Computed values

Compound; Symmetry; System; Theory; Remark; Result; experiment
Y₄GeSeS₂; P2/m, #10; -; DFT-r2SCAN; -; mean interband ε2 from 800 to 2500 nm 7.1; -
BiLuSr₂O₆; C2/m, #12; ε_biax = +1.6% in the (010) plane, all other strains zero; DFT-PBEsol; doubtful; mean electron effective mass 0.40 electron masses; -
lanthanum copper oxytelluride (LaCuOTe); P4/nmm, #129; -; DFT-HSE06; -; calculated smallest direct gap 2.296 eV; band gap 2.31 eV (P4/nmm, 298 K, bulk)
AgBSe₂; P2₁, #4; -; DFT-HSE06; -; calculated band gap 1.73 eV; -
InGaO3; R-3; Ga on In's site; r2SCAN with HSE06 band edges; -; "unpaired electrons (charge +1) 1; unpaired electrons (charge 0) 0.00"; -
AlGaCu₂S₂Se₂; C2, #5; -; DFT-PBEsol; -; hole mass (harmonic mean over directions) 0.374 m_e; -
ferrous oxide (FeO); C2/m, #12; -; PBEsol+U; -; "electronic permittivity 5.85; ionic permittivity 13.6; refractive index 2.42; birefringence 0.063; reflectance below the gap 0.172; electronic polarisability 3.00 Å³ per formula unit"; "FeO (rocksalt, Fm-3m): electronic permittivity 9.6 (nonstoichiometric Fe1-xO, infrared); FeO (wüstite, Fm-3m): refractive index 2.32 (at 589 nm)"
WAuNi2; I-4m2; -; MACE-MPA-0 (machine-learned potential); -; lowest optical phonon at the zone centre (negative if imaginary) 121.1 cm⁻¹; -